Computed values

Calculations on La₂ZnNiS₅ in Pbcm with r²SCAN+rVV10 yield a net magnetic moment of 0.00 μB/formula unit.

With r²SCAN+rVV10, we obtain for NaIO₃ in Pc a net moment per formula unit of 0.00 μB.

With revTPSS, we obtain for Fe₂KSe₂ in I4/mmm (remark: other calculations of this phase find no net moment) a magnetic moment of 5.94 μB/formula unit.

With r²SCAN+rVV10, we obtain for Ni₅Zr₃Te₆ in P31m a net moment of 0.00 μB/formula unit.

Calculations on ZnBe2O3 in Cmc21 with DFT (r2SCAN) yield a net moment of 0.00 μB/formula unit.

With DFT (r2SCAN), we obtain for Mg₃SeO₆ in R3̄ a total spin moment of 0.00 μB/formula unit.

Calculations on Fe₅Al₂ in R3̄m with DFT (r2SCAN) yield a magnetic moment of 12.21 μB per formula unit.

With DFT (r2SCAN), we obtain for Ba₄CePu₃O₁₂ in Im3̄m a M_tot of 0.00 μB per formula unit.

Calculations on Sr2LaScO5 in P21/c with DFT (r2SCAN) yield a total magnetic moment of 0.00 μB/formula unit.

With DFT-PBE, we obtain for Ce₂Ti₃Si₄ in P2₁/c a total magnetic moment of 0.00 μB per formula unit.

With DFT (r2SCAN), we obtain for MnFe2Ir in P4/mmm a M_tot of 1.85 μB per formula unit.

Calculations on GdMgIn in P6₃/mmc with DFT (r2SCAN) (remark: the magnetic order is undecided) yield a total magnetic moment of 7.65 μB/formula unit.

With r²SCAN+rVV10, we obtain for AlAsO₄ in I4̄ a net magnetic moment of 0.00 μB per formula unit.

With DFT (r2SCAN), we obtain for Ni₃InGa₂ in P6/mmm a total magnetic moment of 0.00 μB/formula unit.

With DFT (r2SCAN), we obtain for TiCu₄ZnIn₂ in P4/mmm a magnetic moment of 0.00 μB per formula unit.

Calculations on Rb₂CdBr₄ in I4/mmm with r²SCAN+rVV10 yield a magnetic moment of 0.00 μB/formula unit.

With r²SCAN+rVV10, we obtain for InAlS₃ in R3m a total spin moment of 0.00 μB per formula unit.

Calculations on GaMo₃N₅ in Cm with DFT (r2SCAN) yield a net magnetic moment of 0.00 μB per formula unit.

Calculations on AgMoO₂(AsO₄) in P2₁/c with DFT (r2SCAN) yield a total magnetic moment of 0.00 μB per formula unit.

Calculations on Zr5Pb3O in P63/mcm with DFT (r2SCAN) yield a net magnetic moment of 0.00 μB/formula unit.

With DFT (r2SCAN), we obtain for HfNb₃Re₂B₄ in Amm2 a net magnetic moment of 0.00 μB per formula unit.

Calculations on C15 ZrZn2 in Fd-3m with MS2 yield a net magnetic moment of 1.0 μB/formula unit.

With hybrid DFT (HSE06), we obtain for NaBiHf₂O₆ in Imm2 a total magnetic moment per formula unit of 0.00 μB.

Calculations on NpCo₂Ge₂ in I4/mmm with hybrid DFT (HSE06) (remark: other calculations of this phase find no net moment) yield a total spin moment of 3.55 μB per formula unit.

With DFT-PBEsol, we obtain for HfCo₄Ge₃ in I4/mmm (remark: another spin order may be lower) a total spin moment per formula unit of 1.77 μB.

With DFT (r2SCAN), we obtain for Mg₃Co₂Ge₃ in Cmcm a magnetic moment per formula unit of 0.00 μB.

With r²SCAN+rVV10, we obtain for K₃NaW₂Tc₂O₁₂ in R3̄m a magnetic moment of 0.00 μB per formula unit.

Calculations on WN₂ in P6₃/mmc with DFT (r2SCAN) yield a total magnetic moment of 0.00 μB per formula unit.

With PBE+U, we obtain for MnFeOS in R3m (remark: another spin order may be lower) a magnetic moment of 8.7 μB/formula unit.

Calculations on Mo3Mn2GeN in Fd-3m with DFT (LDA) yield a magnetic moment per formula unit of 0.00 μB.

Calculations on Ag₂CdZn₃Ga₂Se₈ in P1 with DFT (r2SCAN) yield a magnetic moment of 0.00 μB per formula unit.

With DFT (r2SCAN), we obtain for Sr₂LaN₂Cl in P3̄m1 a magnetic moment per formula unit of 0.00 μB.